crystal  symmetry  method  hole effective mass in the ab plane [m_0]
CaAl2Cl8  No. 142  r2SCAN+rVV10  3.7
NaAmNb4O12  No. 139  r2SCAN meta-GGA  1.7
Sr7Y6SeF30  No. 148  r2SCAN meta-GGA  37
KCuFe2Cl8  No. 147  r2SCAN+U+rVV10  37